Simulation summary

Q: What does revPBE give for WGeSi (Fdd2) (remark: doubtful: it includes the strain energy of another functional's geometry)?
A: The formation energy is 0.06 eV/atom.

Q: What does r2SCAN give for Cu4NiSi2S7 (P1)?
A: The largest atomic moment is 1.25 μB, the magnetisation is 0.00 T and the lead of parallel spins over the best other order is -7 meV per magnetic atom.

Q: What does r2SCAN give for Ba2PtIrN2 (C2/m)?
A: The formation energy is -0.57 eV/atom.

Q: What does RPBE give for orthorhombic ordered In$_{0.5}$Al$_{0.5}$P$_{0.5}$As$_{0.5}$ (Pmm2, orthorhombic) (-1.5% biaxial strain in the (001) plane, other dimensions held)?
A: The electron effective mass is 0.10 m_e.

Task: estimate the r²SCAN+rVV10 result for orthorhombic BaI$_4$ (Cmcm, orthorhombic).
Answer: density 5.03 g/cm³ and cohesive energy 2.83 eV/atom

Q: What does SevenNet-0+D3(BJ) (machine-learned potential) give for a 2D sheet of monoclinic InNbP$_2$Br$_2$ (Pm, monoclinic) (2 layers)?
A: The cleavage energy is 0.30 J/m2.

Q: What does r2SCAN give for cubic Au$_2$S (gold(I) sulfide) (Pn$\bar{3}$m, cubic) (+2% biaxial strain in the (001) plane)?
A: The calculated smallest direct gap is 2.147 eV.

Task: estimate the PBEsol result for hexagonal Ti$_2$Ga (P6$_3$/mmc, hexagonal) (-3% biaxial strain in the (0001) plane).
Answer: strain normal to the (0001) plane 1.741 %